Simulation summary

When Ra2SeF2 [No. 139] is calculated with MS-PBEl, the unit cell volume (Z = 2) is 271.9 Å³ and the volume per atom is 27.19 Å³.
When SnNi2Sr2Si3 [No. 8] is calculated with DFT (r2SCAN), the unit cell volume is 631.7 Å³ and the number of formula units Z is 4.
When Li2ScO2F [P-3m1] is calculated with DFT (LDA), the unit cell volume is 54.94 Å³ and the number of formula units Z is 1.
When Cd5Se4S [No. 22] is calculated with PET-MAD-S 1.6+D3(BJ) (machine-learned potential), the unit cell volume is 1105 Å³ and the number of atoms in the cell is 40.